We ran PBE on NbFeSb (F-43m) and found that its conventional cell volume is 211.5 Å³ and its number of atoms in the cell is 12.
We ran PET-MAD-S 1.6 (machine-learned potential) on Ge2BiSb3S8 (C222) and found that its conventional cell volume (Z = 2) is 663.0 Å³.
When BeNaN (Cmce) is calculated with r2SCAN, the unit cell volume (Z = 8) is 259.0 Å³.
We ran r2SCAN on Li2GeI4 (Pnma) and found that its conventional cell volume (Z = 4) is 938.6 Å³.
We ran PBEsol on In2Pd2Sc (P-3m1) and found that its volume of the unit cell (5 atoms) is 97.57 Å³.
We ran r2SCAN on Ti6LaSr2Ba3H6O12 (P-6m2) and found that its conventional cell volume (Z = 1) is 385.5 Å³ and its volume per atom is 12.85 Å³.
When NbBi2AgO6 (P21/c) is calculated with r2SCAN, the conventional cell volume is 294.4 Å³ and the number of atoms in the cell is 20.
We ran MACE-MPA-0 (machine-learned potential) on Zn4CdO5 (I4/mmm) and found that its conventional cell volume (20 atoms) is 219.4 Å³.
When Sn2STeSe2 (Cm) is calculated with optPBE-vdW, the cell volume (12 atoms) is 434.7 Å³ and the volume per atom is 36.22 Å³.
When HgWSe2 (P63/mmc) is calculated with r²SCAN+rVV10, the conventional cell volume is 180.6 Å³, the number of formula units Z is 2 and the volume per atom is 22.57 Å³.
We ran MACE-MPA-0 (machine-learned potential) on CdMg3O4 (Pmm2) and found that its unit cell volume (8 atoms) is 106.1 Å³.
When NiFe2Si (Imm2) is calculated with PBEsol, the unit cell volume (Z = 2) is 86.14 Å³.
We ran r²SCAN+rVV10 on BiIn2Te (R-3m) and found that its unit cell volume (hexagonal axes, Z = 3) is 358.3 Å³.
We ran r²SCAN+U on UEuO3 (Pnma) and found that its cell volume V (20 atoms) is 317.2 Å³ and its volume per atom is 15.86 Å³.
When SnGeO4 (I41md) is calculated with rigid-ion Morse (force field), the unit cell volume is 256.5 Å³ and the number of atoms in the cell is 24.
We ran r²SCAN+rVV10 on RhLaSe (F-43m) and found that its cell volume (Z = 4) is 273.0 Å³.
When PNbSe4 (Cmmm) is calculated with PET-MAD-S 1.6 (machine-learned potential), the volume of the conventional unit cell is 277.5 Å³, the number of formula units Z is 2 and the volume per atom is 23.13 Å³.
When AlGaSbAs (Cm) is calculated with PET-MAD-S 1.6 (machine-learned potential), the cell volume V is 206.7 Å³ and the number of atoms in the cell is 8.
When Al4In3AsSb6 (R3m) is calculated with PET-OMAD-S (machine-learned potential), the unit cell volume (hexagonal axes) is 1281 Å³, the number of formula units Z is 3 and the volume per atom is 30.49 Å³.
We ran AM05 on AgMo (Cmmm) and found that its volume of the conventional unit cell is 63.03 Å³ and its number of atoms in the cell is 4.
We ran r²SCAN+U on VFe2O4F2 (P21) and found that its volume of the conventional unit cell is 191.9 Å³ and its number of formula units Z is 2.
We ran LDA on PbGeO2 (P4/nmm) and found that its cell volume is 128.8 Å³, its number of formula units Z is 2 and its volume per atom is 16.10 Å³.
We ran PET-MAD-S 1.6 (machine-learned potential) on LuBaTe2Br (P4/mmm) and found that its unit-cell volume is 180.8 Å³ and its number of atoms in the cell is 5.
When Na4Ge2Te5 (P-1) is calculated with r²SCAN+rVV10, the unit cell volume is 671.2 Å³ and the number of formula units Z is 2.
We ran GFN1-xTB (tight binding) on Ga2InP3 (Cmc21) and found that its unit cell volume is 561.4 Å³ and its number of formula units Z is 4.
When Ga2AlIn3P6 (P31m) is calculated with PBE+D4, the conventional cell volume (12 atoms) is 274.8 Å³.
When SnAu2K2S4 (P-1) is calculated with r2SCAN, the volume of the conventional unit cell (18 atoms) is 495.4 Å³ and the volume per atom is 27.52 Å³.
We ran r²SCAN+U on Li2Zn6FeAlO14C2 (Pc) and found that its unit cell volume is 567.3 Å³ and its number of formula units Z is 2.
When WNb5 (Cmmm) is calculated with PBEsol, the unit cell volume is 205.4 Å³ and the number of formula units Z is 2.
We ran PBE on CuPt-ordered GaInP2 (R3m) and found that its unit cell volume (hexagonal axes, 12 atoms) is 283.5 Å³.
When ZnSc2N (Cmcm) is calculated with MACE-MPA-0 (machine-learned potential), the unit cell volume is 244.9 Å³, the number of formula units Z is 4 and the volume per atom is 15.31 Å³.
We ran RPBE on Ga5InP4 (R3m) and found that its volume of the conventional unit cell (hexagonal axes) is 688.2 Å³, its number of formula units Z is 3 and its volume per atom is 22.94 Å³.